First-principles data

We ran r2SCAN+rVV10 on C4H7N2O3PZn in P212121 and found that its formation energy from the elements is -0.64 eV per atom. When AgCuCdSiS4 in I-4 is calculated with MACE-MPA-0 (machine-learned potential), the formation energy from the elements is -0.48 eV per atom. When orthorhombic Sr4Pd3Au in Pmm2 is calculated with r2SCAN, the small-sphere absorption in water over the 400–700 nm range is 25 μm²/μm³ and the small-sphere absorption in water over the 700–1350 nm range is 8.1 μm²/μm³. When Na3AcBi2Se6 in C2/m is calculated with r2SCAN+rVV10, the selenium 4p occupation number per atom is 4.8 and the Se 4p-band center vs. VBM (occupied states) is -1.52 eV. We ran r2SCAN+rVV10 on neptunium-237 Mössbauer spectra of monoclinic ordered Rb1.5Na0.5NpSe3 in C2/m and found that its isomer shift at Np nuclei (NpAl2 standard) is -1 mm/s. When CuPd (110)/molybdite-type MoO3 (100) is calculated with r2SCAN+rVV10 (remark: this method failed a lab check: a work of adhesion's change between two substrates), the work of separation is 0.82 J/m², the adhesion energy W_ad (capped at twice the metal's surface energy) is 0.82 J/m² and the wetting angle θ is 125 °. When monoclinic ordered CuGaTe0.5S1.5 in C2 is calculated with r2SCAN, the directional harmonic mean hole mass ⟨1/m_h*⟩⁻¹ is 0.345 m_0, the ω_max(Γ) of the simulation cell is 336.0 cm^-1 and the formation energy referenced to the I-42d phases of CuGaS2 and CuGaTe2 is 41.87 meV/atom. We ran HSE06 on orthorhombic SiS2 in Ibam and found that its theoretical band gap E_g is 3.76 eV. When C16H28N2O4 in P-1 is calculated with r2SCAN+rVV10, the formation energy from the elements is -0.24 eV per atom. We ran HSE06+BSE on RbLiSnCl6 in P312 (at 3 GPa) and found that its binding energy E_b of the lowest-energy direct exciton is 1.603 eV, its energy of the lowest optically active exciton is 3.301 eV and its n(589 nm) with excitonic effects is 1.905. We ran HSE06 on monoclinic FePt3Ga in C2/c (remark: doubtful: it includes the strain energy of another functional's geometry) and found that its formation energy from the elements is -0.62 eV per atom. When the (0 1 0) monoclinic BaBi2B4O10 surface in P21/c (terminated by half a layer of O, with O, BaBO2, B, BO, Bi, O, Bi, BO, 2 O, 2 O, BO, Bi, O, Bi, BO, B, BaBO2, O and 4 O beneath, from the bulk band edges) is calculated with r2SCAN, the surface ionization energy is 6.48 eV. When orthorhombic Sr3PtAg in Cmmm is calculated with r2SCAN, the 450 nm reflectance is 36 %, the 550 nm reflectance is 53 %, the 633 nm reflectance is 58 % and the 650 nm reflectance is 58 %. When a S monovacancy (V_S) in monoclinic Ac3Si2S8I in C2/c (8f site at (0.22, 0.43, 0.41)) is calculated with DD-RSH-CAM (remark: further charges may be stable), the ε(2+/0) − E_v is 2.00 eV, the E_c − ε(2+/0) is 2.61 eV, the ε(0/2-) − E_v is 4.08 eV and the E_c − ε(0/2-) is 0.53 eV. We ran r2SCAN with HSE06 band edges on N-site O (O_N) in monoclinic YSc5N6 in C2/m (Wyckoff position 4i (0.26, 0, 0.74), at the chemical potential limit that most favours the defect) (remark: further charges may be stable; Its formation energy is below zero at every Fermi level, so either the crystal takes up this defect in bulk, or a competing phase that would limit it isn't listed) and found that its E_form at the VBM (q = +1) is -1.46 eV. When orthorhombic Sc2S2Se in Immm (uniaxial strain ∥ [001]: +1%) is calculated with PBEsol on HSE06 bands + spin-orbit coupling, the orientation-averaged electron mobility at 300 K is 77.95 cm2/V·s, the electron mobility along the stress direction at 300 K is 61.15 cm2/V·s, the mean electron mobility transverse to the applied stress at 300 K is 86.36 cm2/V·s, the direction-averaged hole drift mobility at 300 K is 124.1 cm2/V·s, the 300 K mobility of holes in the loading direction is 88.43 cm2/V·s and the μ_p (⊥ stress, avg., 300 K) is 141.9 cm2/V·s.